Computed values

PET-OMAD-S (machine-learned potential) predicts that BaIn4Bi2 (space group C2/m, no. 12) (remark: doubtful: it relaxed to a cell whose proportions differ from the given one's by over 8%) has a cell volume of 425.6 Å³ and a number of formula units Z of 2. r²SCAN gives InAlSb2 (space group Amm2) a cell volume (8 atoms) of 217.1 Å³ and a volume per atom of 27.14 Å³. HSE gives B4As3P (space group I-42m, no. 121) a cell volume (Z = 2) of 208.6 Å³. revPBE gives pyrite-type rhodium diselenide a cell volume (12 atoms) of 228.7 Å³.